crystal & symmetry & method & result \\
\hline
monocalcium gallate (CaGa2O4) & No. 11 & DFT-PBEsol & unit cell volume (14 atoms) 158.3 Å³; volume per atom 11.31 Å³ \\
YScTa2O8 & No. 3 & DFT-PBEsol & unit cell volume 144.9 Å³; number of atoms in the cell 12; volume per atom 12.07 Å³ \\
CuSi2 & No. 225 & DFT (LDA) & unit cell volume 172.8 Å³; number of formula units Z 4; volume per atom 14.40 Å³ \\
Ag4Si & P-421c & DFT-PBEsol & conventional cell volume (Z = 2) 167.3 Å³ \\
Li2CaZrAs4 & P4mm & MACE-MPA-0 (machine-learned potential) & cell volume 153.6 Å³; number of atoms in the cell 8 \\
ordered Cd0.5Zn0.5Te & No. 156 & PBEsol+U & unit cell volume 122.7 Å³; number of atoms in the cell 4 \\
A15 Nb3Pb & - & DFT-HSE06 & unit cell volume 151.4 Å³; number of formula units Z 2; volume per atom 18.92 Å³ \\
potassium hexaboride (KB6) & No. 221 & DFT-r2SCAN & cell volume (7 atoms) 74.62 Å³ \\
VPt2S5Se & P3m1 & rVV10 & cell volume (9 atoms) 176.3 Å³ \\
ZrPdGe & No. 186 & DFT-HSE06 & volume of the conventional unit cell 105.6 Å³; number of atoms in the cell 6 \\
4H-lead diiodide & - & rev-vdW-DF2 & conventional cell volume (Z = 2) 256.9 Å³ \\
AcAgOSe & No. 129 & r²SCAN+D3(BJ) & cell volume (8 atoms) 167.9 Å³; volume per atom 20.98 Å³ \\